Simulation summary

Crystal, Space group, Theory, Result
double perovskite Ba₂LuIrO₆, -, r2SCAN, log moment slope with log volume 0.06; hydrostatic bulk modulus 158 GPa
V₄O₃F₅, "Cm, no. 8", r2SCAN+U, mean Bader basin volume (V) 8.6 Å³; mean Bader basin volume (O) 13.4 Å³; mean Bader basin volume (F) 12.2 Å³
intermetallic Ir₅Pt, "Cmmm, no. 65", r2SCAN, mean Bader basin volume (Ir) 14.3 Å³; mean Bader basin volume (Pt) 14.8 Å³
calcium palladium antimonide Ca₂Pd₅Sb₂, "P4/mmm, no. 123", r2SCAN, resistivity times mean free path along worst axis 17.2 ×10⁻¹⁶ Ω m²